Simulation summary

SrCoNiAs2 (I-4m2, #119) by r²SCAN + SOC -> spin magnetization μ₀M 0.23 T
Co2Ni (C2/m) by r²SCAN + SOC -> spin magnetization μ₀M 1.59 T
CoPtGe (P21/m) by r²SCAN + SOC -> spin magnetization μ₀M 0.40 T
HfFe3B2 (P6/mmm) by r²SCAN + SOC -> spin magnetization μ₀M 0.79 T
CsAgV2Cl8 (P-3, #147) by r²SCAN + SOC -> spin magnetization μ₀M 0.14 T
Fe4Rh3Ir (Pmmm) by r²SCAN + SOC -> spin magnetization μ₀M 1.92 T
LaCoNiSi2 (I-4m2, #119) by r²SCAN + SOC -> spin magnetization μ₀M 0.20 T
Y4CoAg3 (P4/mmm, #123) by r²SCAN + SOC -> spin magnetization μ₀M 0.06 T
Ni2FeTe2 (P21/m, #11) by r²SCAN + SOC -> spin magnetization μ₀M 0.38 T
Fe3AuO (Cmcm) by r²SCAN + SOC -> spin magnetization μ₀M 1.80 T
Mn4GeAs3 (Pmm2, #25) by r²SCAN + SOC -> spin magnetization μ₀M 1.18 T
Co25Al4 (I-43m) by r²SCAN + SOC -> spin magnetization μ₀M 1.54 T
YMn3(BO3)4 (R3, #146) by r²SCAN + SOC -> spin magnetization μ₀M 0.71 T
Co2Ga (Pnma, #62) by r²SCAN + SOC -> spin magnetization μ₀M 0.99 T
Co3Pd5 (Cmmm, #65) by r²SCAN + SOC -> spin magnetization μ₀M 0.83 T
BaCrSe2F (P21/m, #11) by r²SCAN + SOC -> spin magnetization μ₀M 0.30 T
NiPt9Al2 (P4/mmm, #123) by r²SCAN + SOC -> spin magnetization μ₀M 0.13 T
CaCo2AsP (I4mm, #107) by r²SCAN + SOC -> spin magnetization μ₀M 0.23 T
K3VF6 (C2/m, #12) by r²SCAN + SOC -> spin magnetization μ₀M 0.14 T
CrZn12 (I4/mmm, #139) by r²SCAN + SOC -> spin magnetization μ₀M 0.19 T
Y3Co2In (P4/mmm, #123) by r²SCAN + SOC -> spin magnetization μ₀M 0.12 T
YNi4Rh (F-43m, #216) by r²SCAN + SOC -> spin magnetization μ₀M 0.39 T
MgCoZn2 (I4/mmm) by r²SCAN + SOC -> spin magnetization μ₀M 0.23 T
NbFe4Pd (F-43m, #216) by r²SCAN + SOC -> spin magnetization μ₀M 1.34 T